- SrLu$_2$S$_4$ [Pnma]: the Bethe-Salpeter equation for an X-ray absorption spectrum (on r2SCAN's bands) (remark: at one of S's 4 sites) cross-section at the first peak of the S K edge by the Bethe-Salpeter equation 0.24 Mb